Calculated properties

CN2Nb4 (space group No. 139), spin-orbit: if heavy
functional: r2SCAN with the coupling to phonons
Sommerfeld coefficient γ (r2SCAN, SOC-corrected where applicable): 13.74 mJ/(mol K²)

At3La (space group No. 63)
functional: hybrid DFT (HSE06)
calculated smallest direct band-gap energy Eg,dir: 2.37 eV
calculated E_gap with SO coupling: 1.33 eV
calculated min. direct gap (incl. SOC): 1.65 eV

BiO5PbV (space group No. 12)
functional: DFT (r2SCAN)
average volume per atom: 15.2 Å³/atom

HfNbIn (space group I4mm)
functional: hybrid DFT (HSE06)
frequency of the lowest Γ-point optical mode (negative values denote imaginary frequencies): 138.0 cm^-1

Fm-3m PaN(111) on Pn-3m SiC2N4(111)
functional: r2SCAN+rVV10
smallest cross-interface atomic separation: 2.36 Å
interface dipole barrier: -0.44 eV

Ag3CuF6 (space group No. 14)
functional: DFT (r2SCAN)
formation energy per atom: -1.45 eV per atom

Re(0001) bonded to Mo2N(100)
functional: r2SCAN+rVV10
reversible work per unit area to separate the interface into two free surfaces: 4.29 J m-2
work of adhesion Wad (at most 2γ_metal): 4.29 J m-2
θc: 70.2 degrees
vertical distance across the interface: 2.15 Å

ZnO(000-1) covered by V2H
functional: DFT (r2SCAN)
interfacial energy per unit area (γ_int): -1.95 J m-2

Ga3AlSe4 (space group P63mc)
functional: strained cells' stresses (r2SCAN+rVV10)
P-wave modulus (AMSET input): 58 GPa

Cl6Cs2LiSc (space group No. 166), Mg substituting for Li
functional: r2SCAN+rVV10 with HSE06 band edges
remark: further charges may be stable
emission linewidth at 300 K for hole capture by the 0 charge state: 0.52 eV

Ag3Au2Bi2 (space group No. 12)
functional: DFT (r2SCAN)
DOS(EF): 0.32 per eV per atom

SnTe (space group Pnma), Pb substituting for Sn, 1 in 16
functional: DFT (r2SCAN)
remark: doubtful: it includes the strain energy of another functional's geometry
substitution energy: -0.40 eV

As2Ba2O8Pd(001) (space group No. 12)
functional: DFT (r2SCAN)
surface energy σ: 0.32 J m-2

V5Zn (space group No. 65)
functional: DFT (r2SCAN)
mean Bader atomic volume of vanadium: 13.0 Å^3
mean Bader atomic volume of zinc: 14.8 Å^3

K2ZnSb(SH)S3 (space group P-1), F on S's site, site 2i at 0.22 0.61 0.95, in equilibrium with the phases into which the crystal would decompose
functional: r2SCAN with HSE06 band edges
midgap formation energy: 1.61 eV

BiO3Y (space group No. 148)
functional: DFT (r2SCAN)
maximum phonon wavenumber: 612 cm^-1
ωLO,max at Γ: 612 cm^-1
mean vibrational frequency: 271 cm^-1
Debye temperature from the first moment of the phonon density of states: 519 K
max. phononic bandgap width: 0 cm^-1
ZPVE: 50.3 meV atom⁻¹